First-principles data

KCu$_4$P$_2$ (Cmmm) was studied in r2SCAN+rVV10, where its net spin moment equals 0.00 μB/atom.
Within r2SCAN+U, FeRuCl$_6$ (P312) is found to have a net spin moment of 0.00 μB/atom.
YbPdSn$_2$ (Cmcm) was studied in r2SCAN, where its net spin moment equals 0.00 μB/atom.
PaB6 (Pm-3m) was studied in r2SCAN, where its net spin moment equals 0.00 μB/atom.
RbCu2VS4 (Ama2) was studied in r2SCAN, where its net spin moment equals 0.00 μB/atom.
Cs$_4$CrSiP$_4$ (I222) was studied in r2SCAN+rVV10 (remark: the magnetic order is undecided), where its net spin moment equals 0.20 μB/atom.
Within r2SCAN+rVV10, Cs$_2$RbInBr$_6$ (Fm$\bar{3}$m) is found to have a net spin moment of 0.00 μB/atom.
CsGaOI2 (Pbcm) was studied in r2SCAN, where its net spin moment equals 0.00 μB/atom.
CaZn(SeO$_3$)$_2$ (P2$_1$/c) was studied in r2SCAN, where its net spin moment equals 0.00 μB/atom.
YIr$_4$Cd (F$\bar{4}$3m) was studied in r2SCAN, where its net spin moment equals 0.00 μB/atom.
Within r2SCAN, Cu$_2$ZrS$_4$ (P$\bar{3}$m1) is found to have a net spin moment of 0.00 μB/atom.
B8 MgTe was studied in r2SCAN, where its net spin moment equals 0.00 μB/atom.
KHgBi (P6$_3$/mmc) was studied in r2SCAN+rVV10, where its net spin moment equals 0.00 μB/atom.
Within r2SCAN+U, LiMn$_2$CrO$_6$ (R3) is found to have a net spin moment of 0.90 μB/atom.
Rb$_3$VO$_4$ (P2$_1$/m) was studied in r2SCAN, where its net spin moment equals 0.00 μB/atom.
Within r2SCAN+U, MnHf$_2$Cl$_6$ (P$\bar{3}$m1) is found to have a net spin moment of 0.00 μB/atom.
PbCl2-type BaBrCl (Pnma) was studied in r2SCAN0, where its net spin moment equals 0.00 μB/atom.
CuFe$_3$O$_6$ (C2/m) was studied in r2SCAN+U, where its net spin moment equals 1.30 μB/atom.
La$_2$GaSiH$_3$ (Amm2) was studied in r2SCAN, where its net spin moment equals 0.00 μB/atom.
Within r2SCAN, HfTaSi (Pnma) is found to have a net spin moment of 0.00 μB/atom.
K2Pd3Te4 (Fmmm) was studied in r2SCAN, where its net spin moment equals 0.00 μB/atom.
Within r2SCAN+rVV10, Al$_2$O$_2$(C$_4$O$_4$) (C2/m) is found to have a net spin moment of 0.00 μB/atom.
MgNiZnGe (F-43m) was studied in r2SCAN, where its net spin moment equals 0.00 μB/atom.
Within r2SCAN, rhombohedral LaCoO$_3$ is found to have a net spin moment of 0.00 μB/atom. When LaCoO3 (phase not stated) is measured, the saturation moment per atom is 0.14 μB (epitaxial film under tensile strain).
BiHF6 (P-1) was studied in r2SCAN+rVV10, where its net spin moment equals 0.00 μB/atom.
Pd2TeSe (R3m) was studied in optB86b-vdW, where its net spin moment equals 0.00 μB/atom.
high-temperature Na$_2$Ti$_3$Cl$_8$ was studied in r2SCAN+U (remark: the magnetic order is undecided), where its net spin moment equals 0.00 μB/atom.
LiPd2H2 (Immm) was studied in r2SCAN, where its net spin moment equals 0.00 μB/atom.
Within r2SCAN, KCuZrTe$_3$ (Cmcm) is found to have a net spin moment of 0.00 μB/atom.
AgCuB$_2$S$_4$ (R3) was studied in HSEsol, where its net spin moment equals 0.00 μB/atom.
CaY$_2$S$_4$ (I$\bar{4}$2d) was studied in r2SCAN, where its net spin moment equals 0.00 μB/atom.
Zr$_2$V$_3$Os (R$\bar{3}$m) was studied in r2SCAN (remark: the magnetic order is undecided), where its net spin moment equals 0.01 μB/atom.